Simulation summary

When ZrTi3Sb2As2 [P3m1] is calculated with r²SCAN, the plasma frequency is 2.15 eV, the rms Fermi velocity is 2.97 ×10⁵ m/s, the resistivity times mean free path is 34.2 ×10⁻¹⁶ Ω m², the lowest plasma frequency is 1.78 eV, the highest plasma frequency is 2.31 eV and the resistivity times mean free path along best axis is 29.7 ×10⁻¹⁶ Ω m². We ran r²SCAN on La2Au4Zn3Ge (lanthanum gold zinc germanide) [#115] and found that its plasma frequency is 3.86 eV, its rms Fermi velocity is 4.51 ×10⁵ m/s, its resistivity times mean free path is 16.2 ×10⁻¹⁶ Ω m², its lowest plasma frequency is 2.09 eV, its highest plasma frequency is 4.50 eV and its resistivity times mean free path along best axis is 12.0 ×10⁻¹⁶ Ω m². When NaBa3Si23 (sodium barium silicide) [#223] is calculated with r²SCAN, the plasma frequency is 1.70 eV, the rms Fermi velocity is 2.43 ×10⁵ m/s and the resistivity times mean free path is 44.4 ×10⁻¹⁶ Ω m². When BaPdAgSb2 (barium palladium silver antimonide) [#119] is calculated with r2SCAN+rVV10, the plasma frequency is 4.03 eV, the rms Fermi velocity is 7.58 ×10⁵ m/s, the resistivity times mean free path is 23.3 ×10⁻¹⁶ Ω m², the lowest plasma frequency is 3.97 eV, the highest plasma frequency is 4.07 eV and the resistivity times mean free path along best axis is 23.3 ×10⁻¹⁶ Ω m². When intermetallic Cu3Zn2 [#166] is calculated with r²SCAN, the plasma frequency is 8.83 eV, the rms Fermi velocity is 11.7 ×10⁵ m/s, the resistivity times mean free path is 7.61 ×10⁻¹⁶ Ω m², the lowest plasma frequency is 8.72 eV, the highest plasma frequency is 9.04 eV and the resistivity times mean free path along best axis is 7.45 ×10⁻¹⁶ Ω m². We ran r²SCAN on Sr2AgSi (strontium silver silicide) [#11] and found that its plasma frequency is 2.35 eV, its rms Fermi velocity is 3.17 ×10⁵ m/s, its resistivity times mean free path is 30.1 ×10⁻¹⁶ Ω m², its lowest plasma frequency is 1.60 eV, its highest plasma frequency is 2.98 eV and its resistivity times mean free path along best axis is 19.8 ×10⁻¹⁶ Ω m². We ran r²SCAN on intermetallic BaCa4Mg [#51] and found that its plasma frequency is 1.83 eV, its rms Fermi velocity is 2.67 ×10⁵ m/s, its resistivity times mean free path is 45.1 ×10⁻¹⁶ Ω m², its lowest plasma frequency is 1.41 eV, its highest plasma frequency is 2.28 eV and its resistivity times mean free path along best axis is 30.9 ×10⁻¹⁶ Ω m². When intermetallic Zr4Ru5In [#123] is calculated with r²SCAN, the plasma frequency is 4.06 eV, the rms Fermi velocity is 7.06 ×10⁵ m/s, the resistivity times mean free path is 21.9 ×10⁻¹⁶ Ω m², the lowest plasma frequency is 3.23 eV, the highest plasma frequency is 4.42 eV and the resistivity times mean free path along best axis is 18.6 ×10⁻¹⁶ Ω m².